First-principles data

compound & space group & method & result \\
\hline
cubic perovskite KNiF3 & - & vdW-DF3-opt2 & unit cell volume 64.00 Å³; number of formula units Z 1 \\
cubic LiZrRuRh & F-43m, no. 216 & r²SCAN+rVV10 & unit cell volume (Z = 4) 236.6 Å³ \\